Computed values

crystal	symmetry	functional	remark	result
InGa3O6	Cm	r²SCAN	signs depend on the cell's orientation	ions' part of the Pockels coefficient (r31) -4.70 pm/V; ions' part of the Pockels coefficient (r21) -3.33 pm/V; ions' part of the Pockels coefficient (r51) 2.19 pm/V; ions' part of the Pockels coefficient (r33) 2.04 pm/V; ions' part of the Pockels coefficient (r13) 1.67 pm/V; ions' part of the Pockels coefficient (r11) -2.39 pm/V
AsOF	P2$_1$	r2SCAN and r2SCAN+rVV10	signs depend on the cell's orientation	ions' part of the Pockels coefficient (r52) 1.13 pm/V; ions' part of the Pockels coefficient (r63) 1.01 pm/V; ions' part of the Pockels coefficient (r12) 1.01 pm/V; ions' part of the Pockels coefficient (r43) -0.87 pm/V; ions' part of the Pockels coefficient (r41) 0.74 pm/V; ions' part of the Pockels coefficient (r22) -0.53 pm/V
RuAsP	Pmn2$_1$	r²SCAN	signs depend on the cell's orientation	ions' part of the Pockels coefficient (r33) -0.36 pm/V; ions' part of the Pockels coefficient (r13) -0.16 pm/V; ions' part of the Pockels coefficient (r23) -0.48 pm/V; ions' part of the Pockels coefficient (r51) 0.09 pm/V; ions' part of the Pockels coefficient (r42) -0.03 pm/V
Sr$_3$Ga$_3$Ge$_2$NbO$_{14}$	P321	r²SCAN	signs depend on the cell's orientation	ions' part of the Pockels coefficient (r11) 0.19 pm/V; ions' part of the Pockels coefficient (r41) 0.13 pm/V